Task: estimate the DFT (PBEsol) result for Sr2Nb5O9 (P4/mmm).
Answer: unit-cell volume 204.2 Å³, number of formula units Z 1 and volume per atom 12.76 Å³

Task: estimate the r2SCAN meta-GGA result for CeFe3Pd12 (R-3m, No. 166).
Answer: volume of the conventional unit cell (hexagonal axes, Z = 3) 729.6 Å³

Q: What does r2SCAN meta-GGA give for LaTh3Al8 (P6/mmm, No. 191)?
A: The unit-cell volume is 286.8 Å³ and the number of formula units Z is 1.

Q: What does r2SCAN meta-GGA give for Zr3NiO (Cmcm, No. 63)?
A: The unit cell volume (Z = 4) is 320.8 Å³.

Q: What does DFT (PBEsol) give for Hf2Pd (I4/mmm, No. 139)?
A: The unit cell volume (6 atoms) is 112.7 Å³ and the volume per atom is 18.78 Å³.

Task: estimate the HSEsol result for TlAuBr3 (I4/mmm, No. 139).
Answer: volume of the unit cell 627.4 Å³ and number of formula units Z 4

Task: estimate the r2SCAN meta-GGA result for La2Rh2Zn15 (C2/m).
Answer: conventional cell volume (38 atoms) 621.7 Å³

Task: estimate the r2SCAN+rVV10 result for RbAcSiS4 (P21/m).
Answer: volume of the conventional unit cell (Z = 2) 383.6 Å³

Task: estimate the rVV10 result for MnIrO4 (P21, No. 4).
Answer: unit-cell volume (Z = 2) 139.9 Å³ and volume per atom 11.66 Å³

Task: estimate the vdW-DF2 result for Rb3AuCl2 (Immm, No. 71).
Answer: cell volume V (12 atoms) 475.0 Å³

Task: estimate the r2SCAN+rVV10 result for SrCuSb (P-6m2, No. 187).
Answer: volume of the conventional unit cell (Z = 1) 77.85 Å³

Q: What does DFT (PBEsol) give for Sc4P2Se3 (C2/m, No. 12)?
A: The unit cell volume (18 atoms) is 392.2 Å³.